First-principles data

1. rhombohedral gallium(II) telluride (GaTe) (No. 160): r2SCAN+rVV10 monolayer electron affinity χ 3.69 eV, out-of-plane distance between a layer's outermost nuclei 4.95 angstrom, single-layer strain on separation from the parent crystal -0.2 %, d_interlayer (bulk) 8.46 angstrom, shortest interatomic distance between layers 4.23 angstrom